First-principles data

MgIrPtZn (space group F-43m, cubic), palladium substitutional on platinum (PdPt), substituted fraction x = 1/8 by BEEF-vdW -> ΔE$_{sub}$ 0.1 eV
MnCo (space group Cmcm, orthorhombic) by MACE-MPA-0 (machine-learned potential) -> cell volume per atom 11 Å3/atom
SnC (space group P4$_2$/mnm, tetragonal) by DFT-r2SCAN -> ρ$_{calc}$ 6.431 g cm⁻³, mean nearest-neighbor separation 2.158 Å, a-axis lattice constant 6.152 Å, unit-cell edge length c 3.567 Å, average Sn-site bond length (4 nearest neighbors) 2.188 Å
HfZr$_2$N$_4$ (space group Cmcm, orthorhombic), positive charge carriers (holes) by HSE06 + spin-orbit coupling -> max. power factor/τ (T = 300 K) 7.2 ×10¹⁰ W/(m K² s), max. power factor/τ (T = 600 K) 20 ×10¹⁰ W/(m K² s), max. power factor/τ (T = 900 K) 37 ×10¹⁰ W/(m K² s)
Ba2PdHfO6 (space group Fm-3m) by DFT-r2SCAN -> highest zero-field quadrupole resonance frequency of the O nuclei 2.24 MHz
SnHfSi$_2$O$_8$ (space group Cmmm, orthorhombic) by SCAN -> average electron effective mass 0.41 m_0
TaNiAs (space group Pnma, orthorhombic), conduction electrons by HSE06 + spin-orbit coupling -> max. power factor/τ (T = 300 K) 16 ×10¹⁰ W/(m K² s), max. power factor/τ (T = 600 K) 52 ×10¹⁰ W/(m K² s), max. power factor/τ (T = 900 K) 71 ×10¹⁰ W/(m K² s)
Sr6TiO8 (space group Fm-3m), La on Sr's site by r²SCAN with HSE06 band edges (remark: further charges may be stable; Its formation energy is below zero at every Fermi level, so either the crystal takes up this defect in bulk, or a competing phase that would limit it isn't listed) -> no-phonon line energy for hole trapping by the defect in charge state 0 3.63 eV, structural relaxation energy after a defect of charge 0 captures a hole 1.14 eV, average phonon energy ⟨ħω⟩ for hole trapping at a defect of charge 0 54 meV, Huang–Rhys factor S (lower bound, hole capture, q = 0) 21.1, ΔE$_b$ (classical, nonradiative hole capture, q = 0) 1.35 eV, emission peak energy for radiative hole capture in charge state 0 2.48 eV